First-principles data

CuNb2O6 (space group Pbcn), Cu 2p core level, reference: copper, in space group 225
functional: r2SCAN
remark: Divalent Cu's line probably comes out about 2 eV too low, so even the shift's sign may be wrong
initial-state component of the XPS chemical shift: -0.80 eV

RbFe2Te3 (space group Cmcm), Fe 2p core level, reference: LaFePO, in space group 129
functional: r2SCAN
initial-state component of the XPS chemical shift: 0.69 eV

LaYO3 (space group Ibca), La 3d core level, reference: fcc lanthanum, in space group 225
functional: r2SCAN
initial-state component of the XPS chemical shift: -4.14 eV

BiMnVO$_{5}$ (space group P-1), V 2p XPS peak, reference: vanadium, in space group 229
functional: r2SCAN
initial-state component of the XPS chemical shift: 1.88 eV